Computed values

| formula | symmetry | system | functional | volume [Å³/atom] |
|---|---|---|---|---|
| LaCo3O6 | C2/m | - | r2SCAN+U | 11.6 |
| SrTi4O9 | P4/n, #85 | - | HSE06 | 13.9 |
| Fe2Al | Immm | - | r2SCAN | 12.4 |
| YCuSe2 | R-3m, #166 | - | PET-MAD-S 1.6 (machine-learned potential) | 29.3 |
| ordered Zr0.5Ti0.5GeO4 | I-4, #82 | +2.4% (001) biaxial strain | HSE06 | 10.1 |
| MgZn2V3O8 | C2/m, #12 | - | r2SCAN+U | 10.5 |
| Mn3Se2S4 | Pbca, #61 | - | HSE06 | 20.1 |
| chalcopyrite CuBSe2 | I-42d | -1.5% biaxial strain in the (001) plane | SOGGA11 | 16.6 |
| RbScSeS | Pm, #6 | superlattice with a 1 + 1 repeat | r2SCAN | 26.0 |
| PbCd2SeTe2 | Cm, #8 | - | PBEsol | 35.3 |
| ordered Hg0.6Zn0.4Se | Cm, #8 | - | PET-OMat-S (machine-learned potential) | 27.7 |
| Ga4AlN2As3 | R3m, #160 | +2% strain applied along the [1-100] axis | SevenNet-l3i5 (machine-learned potential) | 18.3 |